DFT results

[HSE06+BSE] zinc-blende BP (F-43m), -0.8% uniaxial strain along [001]: refractive index at 589 nm with excitons = 3.222 [experiment: unstrained BP (F-43m): refractive index 3.25 (at 589 nm)]
[HSE06+BSE] LuInAl2O6 (P-3m1): refractive index at 589 nm with excitons = 1.946